{"formula": "tetragonal MoRu₄Ti₃", "sg": "P4/mmm", "xc": "DFT (PBEsol)", "conventional cell volume (Z = 1) [Å³]": 113.5}
{"formula": "Mg14ZrSn", "sg": "Amm2", "xc": "MACE-MPA-0 (machine-learned potential)", "conventional cell volume (Z = 2) [Å³]": 722.3}
{"formula": "trigonal Al₈ScZr₃", "sg": "P3m1", "xc": "r2SCAN meta-GGA", "volume of the conventional unit cell (Z = 1) [Å³]": 211.8, "volume per atom [Å³]": 17.65}
{"formula": "monoclinic CaO₄V₂", "sg": "P2₁/c", "xc": "r²SCAN+U", "cell volume (Z = 4) [Å³]": 296.5}
{"formula": "tetragonal CuRu₂Ti₃", "sg": "P4/mmm", "xc": "SevenNet-0 (machine-learned potential)", "volume of the unit cell (Z = 1) [Å³]": 87.93}
{"formula": "cubic MgRu₂Ta", "sg": "Fm-3m", "xc": "rev-vdW-DF2", "cell volume V (16 atoms) [Å³]": 243.6}
{"formula": "rock-salt PbSe", "xc": "r2SCAN meta-GGA", "conventional cell volume [Å³]": 235.9, "number of atoms in the cell": 8}
{"formula": "hexagonal CoIr₂Zn", "sg": "P-6m2", "xc": "DFT (PBEsol)", "unit cell volume (Z = 2) [Å³]": 104.6}